Simulation summary

With r2SCAN+U, we obtain for CuTlO in #88 a volume of 19.2 Å³ per atom.

With r2SCAN+U, we obtain for SnCrAsO6 in #102 a net magnetization of 0.00 μB per atom.

Calculations on the point defect Cu_i in PNF2 in #36 (in the growth that favours it most) with r2SCAN+rVV10 with HSE06 band edges yield a ΔHf (EF = E_VBM + Eg/2) of 3.07 eV.

Calculations on a (1 0 0) slab of Cu2Ag5 in #12 (4.7 Å film) with N12 yield a DOS within ~0.2 eV of EF of 0.276 states/eV per atom.